First-principles data

Formula	Space group	Method	Result
cesium carbonate	#14	r²SCAN	second-order elastic constant C44 11.2 GPa; second-order elastic constant C55 11.2 GPa; second-order elastic constant C66 10.8 GPa; second-order elastic constant C15 -4.7 GPa; second-order elastic constant C25 -1.8 GPa; second-order elastic constant C35 -2.1 GPa
ScAl3	I4/mmm	phonons alone in r2SCAN, at 300 K	electronic mean free path ℓ at T = 300 K from r²SCAN, with any spin–orbit coupling correction included 10.7 nm; phonon-limited electrical resistivity at 300 K 13.07 uOhm cm
monoclinic ScAl3N4(010) [wurtzite (11-20)]/trigonal Tm2O2S(0001)	-	r2SCAN+rVV10	work of separation 1.95 J/m2; shortest film–substrate distance 1.80 Å; interface dipole Δ -0.03 eV
I-42m Cu2ZnGeS4(001) on Pmc21 InGaN2(010) [wurtzite (10-10)]	-	r2SCAN+rVV10 with HSE06 band edges	valence band offset of the film with respect to the substrate 0.46 eV; conduction band offset of the film with respect to the substrate 0.53 eV
GaY8Se4S3	#166	r²SCAN	orbital-resolved DOS at EF for Y 4d (eV⁻¹ per Y atom) 0.41; orbital-resolved DOS at EF for Ga 4s (eV⁻¹ per Ga atom) 0.002; orbital-resolved DOS at EF for Ga 4p (eV⁻¹ per Ga atom) 0.14; orbital-resolved DOS at EF for Se 4p (eV⁻¹ per Se atom) 0.058; orbital-resolved DOS at EF for S 3p (eV⁻¹ per S atom) 0.037
Cu3Pt3Pd2	#12	r²SCAN	D(EF) with spin-orbit interaction 0.84 per eV per atom
AgF2H	#166	PBEsol	calculated band gap 1.41 eV
Pd2InSn2	Pmmn	r²SCAN	D(EF) with spin-orbit interaction 0.31 per eV per atom